bismuth telluride Bi2Te3 (R-3m, No. 166) by PET-MAD-S 1.6+D3(BJ) (machine-learned potential) -> cell volume (hexagonal axes) 525.1 Å³, number of formula units Z 3, volume per atom 35.01 Å³
In5AlN3As3 (P31m, No. 157) by BEEF-vdW -> unit cell volume (12 atoms) 257.4 Å³, volume per atom 21.45 Å³
Zn5S4Se (Cm, No. 8) by MACE-MPA-0 (machine-learned potential) -> cell volume V 417.5 Å³, number of formula units Z 2
MoRh intermetallic (P4/mmm, No. 123) by r2SCAN+rVV10 -> unit cell volume 28.91 Å³, number of formula units Z 1
In4Ga3AlP8 (P-4m2) by GGA-PBEsol -> cell volume 362.6 Å³, number of atoms in the cell 16
CePt intermetallic (Cmcm, No. 63) by MACE-MPA-0 (a learned potential that was trained on PBE), at its own relaxed structure and not DFT's -> unit-cell volume (8 atoms) 189.0 Å³, volume per atom 23.62 Å³
CH3ON5 (Cc) by r2SCAN+rVV10 -> unit cell volume 372.0 Å³, number of atoms in the cell 40
bismuth hafnium tin oxide BiHf17Sn6O48 (C2, No. 5) by r2SCAN meta-GGA -> cell volume V (288 atoms) 3528 Å³, volume per atom 12.25 Å³
GdMoO4Cl (C2/m) by r2SCAN meta-GGA -> unit cell volume 498.1 Å³, number of atoms in the cell 28
Mg2Tc intermetallic (P4/nmm, No. 129) by r2SCAN meta-GGA -> conventional cell volume (6 atoms) 110.8 Å³, volume per atom 18.47 Å³
ZnAlSiN3 (P21) by HSEsol -> unit-cell volume (12 atoms) 122.1 Å³, volume per atom 10.18 Å³
strontium silver selenide SrAg2Se2 (P-3m1, No. 164) by MACE-MPA-0 (machine-learned potential) -> volume of the conventional unit cell 127.0 Å³, number of formula units Z 1
W2Ta3 intermetallic (Fmmm, No. 69) by r2SCAN meta-GGA -> unit cell volume 341.4 Å³, number of formula units Z 4, volume per atom 17.07 Å³
rubidium bismuth manganese chloride RbBiMn2Cl8 (P-1, No. 2) by r2SCAN+U+rVV10 -> volume of the conventional unit cell (Z = 1) 339.4 Å³, volume per atom 28.28 Å³
calcium carbide CaC6 (P6/mmm, No. 191) by r2SCAN meta-GGA -> conventional cell volume 72.80 Å³, number of formula units Z 1, volume per atom 10.40 Å³
Sn4GeSe5 (I4, No. 79) by r2SCAN meta-GGA -> conventional cell volume 535.4 Å³, number of formula units Z 2
Fe4GeSi3 (R3, No. 146) by GGA-PBE -> volume of the conventional unit cell (hexagonal axes) 275.6 Å³, number of formula units Z 3
C4N5Te3 (P-1, No. 2) by r2SCAN+D3(BJ) -> volume of the conventional unit cell (Z = 2) 393.2 Å³, volume per atom 16.39 Å³
neodymium ruthenium silicide NdRuSi (P4/nmm, No. 129) by GGA-PBE -> volume of the unit cell 124.4 Å³, number of atoms in the cell 6
manganese sulfide MnS2 (Fd-3m, No. 227) by GGA-PBEsol -> cell volume 823.6 Å³, number of atoms in the cell 48
TiCr2C2Cl2 (P-3m1) by r2SCAN+rVV10 -> unit cell volume 95.83 Å³, number of formula units Z 1, volume per atom 13.69 Å³
tetragonal YNbO4 (I41/a, No. 88) by MACE-MPA-0 (machine-learned potential) -> cell volume V 311.2 Å³, number of formula units Z 4
wurtzite GaP (P63mc, No. 186) by r2SCAN meta-GGA -> volume of the conventional unit cell 80.92 Å³, number of formula units Z 2
HfSiO4 (I41/amd, No. 141) by MACE-MPA-0 (machine-learned potential) -> unit cell volume (Z = 4) 264.1 Å³